Task: estimate the r2SCAN result for the (001) facet of europium osmium boride (Eu2Os3B5) [C2, No. 5] (outermost layer B, subsurface Os).
Answer: electron work function 5.82 eV